Na6CaI8 (sodium calcium iodide) (Fm-3m) | r2SCAN+rVV10 | isochoric specific heat capacity (298 K): 0.307 J/(g K)
CuBF4 (cuprous tetrafluoroborate) (P21/c) | DFT-r2SCAN | isochoric specific heat capacity (298 K): 0.711 J/(g K)
chalcopyrite zinc tin diphosphide | DFT-r2SCAN | isochoric specific heat capacity (298 K): 0.362 J/(g K)
ZrRuTe (zirconium ruthenium telluride) (F-43m) | DFT-r2SCAN | isochoric specific heat capacity (298 K): 0.221 J/(g K)
SrCa4P8 (strontium calcium phosphide) (C2/m) | DFT-r2SCAN | isochoric specific heat capacity (298 K): 0.582 J/(g K)
SnSe2 (stannic selenide) (R-3m) | r2SCAN+rVV10 | isochoric specific heat capacity (298 K): 0.259 J/(g K)
Ba4B2ON4 (Cmce) | DFT-r2SCAN | isochoric specific heat capacity (298 K): 0.336 J/(g K)
BaZn2Si2O7 (Cmcm) | DFT-r2SCAN | isochoric specific heat capacity (298 K): 0.484 J/(g K)